Simulation summary

tetragonal ordered Mg0.5Cd0.5O [I-42d] by r2SCAN meta-GGA => powder d_eff 5.64 pm/V, d_max for E(2ω) ∥ E(ω) 7.71 pm/V, Miller's delta 0.237 pm/V
monoclinic RhSi3P3 [P21] by r2SCAN meta-GGA => single-crystal elastic constant C11 281 GPa, single-crystal elastic constant C12 38.8 GPa, single-crystal elastic constant C13 70.0 GPa, single-crystal elastic constant C22 299 GPa, single-crystal elastic constant C23 53.7 GPa, single-crystal elastic constant C33 285 GPa
cubic CsSnBr3, hole-type charge carriers by HSE06 + spin-orbit coupling => Seebeck coefficient S at T = 900 K and doping concentration 1e+18 cm⁻³ 226 μV/K, Seebeck coefficient S at T = 900 K and doping concentration 1e+19 cm⁻³ 132 μV/K
monoclinic C6H11N9O10 [P21], O 1s level, reference: IrO2, in space group 136 by r2SCAN meta-GGA => core-level binding energy shift due to initial-state effects -1.64 eV, screening correction to the initial-state core-level shift 2.72 eV
rhombohedral Rh2CoAl4 [R-3m] by DFT (PBEsol) => single-crystal elastic constant C33 263.6 GPa, single-crystal elastic constant C44 55.64 GPa, Poisson's ratio (Hill) 0.316, longitudinal sound velocity vl (polycrystalline) 6.416 km/s, transverse elastic wave velocity in the polycrystal 3.330 km/s, Debye temperature ΘD from the average sound velocity 460.2 K
monoclinic C13H8AuN3S2 [C2] by r2SCAN+rVV10 => calculated smallest direct gap including spin–orbit coupling (SOC) 2.31 eV
cubic ScPdAuAl [F-43m] by r2SCAN meta-GGA => formation energy per atom -0.8 eV atom⁻¹
Pa-3 PdAs2(111) on R-3c Al2O3(0001) by r2SCAN+rVV10 => shortest film–substrate distance 2.02 Å, interface dipole potential step ΔV 0.295 eV